Calculated properties

Compound, Symmetry, Theory, Bulk modulus K [GPa]
Y2ScIn9, P4/mmm, DFT (r2SCAN), 62
thiospinel CuFeCr4S8, -, DFT (r2SCAN), 95
CaAuGa2, Cmcm, DFT (r2SCAN), 76
Ti2Ge2O7, C2/m, DFT (PBEsol), 150
Mg4Pt3Au, P4/mmm, DFT (r2SCAN), 123
MgCdIn2, P4/mmm, r²SCAN+rVV10, 51
KFeO3, Pm-3m, CHGNet 0.3.0 (machine-learned potential), 118
PdAuAgCu, I-4m2, DFT (PBEsol), 165
La8NiAg2, C2/m, DFT (r2SCAN), 36
TiCoSn, Pnma, DFT (r2SCAN), 113
TmNiGa, Pnma, DFT (r2SCAN), 106
buetschliite-type K2Mn(SeO3)2, -, r²SCAN+U, 54
AuC2N3, Cmcm, PET-OMAD-S+D3(BJ) (machine-learned potential), 30
Ta2Co3IrGa2, P-4m2, DFT (r2SCAN), 225
Sn2Ge4Si3C3, Cm, PET-OMat-S (machine-learned potential), 84
Nb5CuSn3, P63/mcm, DFT (r2SCAN), 165
CoRuO4, Cmmm, DFT (r2SCAN), 273
Cs4CuAu3Ge4S16, Cmmm, DFT (r2SCAN), 13
Hf2GeSb3, P-4m2, DFT (r2SCAN), 100
BaMgAg, I4/mmm, DFT (PBEsol), 25
CdGa4Sb4Se, R3m, PET-MAD-S 1.6 (machine-learned potential), 48
BaPtAl9, P63/mmc, DFT (r2SCAN), 78
Sc2RhPt9, P4/mmm, DFT (r2SCAN), 229
Ca7Ge3N2, Cmmm, DFT (r2SCAN), 53